DFT results

formula, symmetry, system, theory, remark, net magnetic moment [μB/atom]
BeSiTh₂, Pmmm, -, DFT-r2SCAN, -, 0.00
Ba4SnGe, C2/c, -, DFT-r2SCAN, -, 0.11
GaNi₂Zn, P2₁, -, DFT-r2SCAN, -, 0.00
Ag₂S₃, Fdd2, -, r2SCAN+rVV10, -, 0.00
Mn2FeNi, Cmmm, -, rev-vdW-DF2, doubtful, 0.38
Fe3CoMnNi, P4mm, -, DFT-r2SCAN, -, 2.33
Ni(NH₃)₄(SCN)₂, C2/m, -, r2SCAN+rVV10, -, 0.09
Ni₂S₄Zr, P6₃/mmc, -, r2SCAN+rVV10, -, 0.00
FeMnNiO₄, Imma, -, r2SCAN+U, -, 0.14
NbO₅W, C2/m, -, r2SCAN+U, -, 0.00
Fe₃(PO₄)(OH)₆·3H₂O, R3m, -, r2SCAN+U+rVV10, the magnetic order is undecided, 0.17
Au2TiSn, P4/mmm, -, DFT-r2SCAN, -, 0.00
FeAs (iron monoarsenide), -, "slab cut parallel to the (001) plane, thickness of about 9 Å, with substitution of the outermost As by Bi", DFT-r2SCAN, -, 1.02
PdTi₅Zn₂, I4/mmm, -, DFT-r2SCAN, -, 0.00
Ag₂Br₆Zr, R3̄, -, r2SCAN+rVV10, -, 0.00
Bi₂PdSr₃, Pnma, -, DFT-r2SCAN, -, 0.00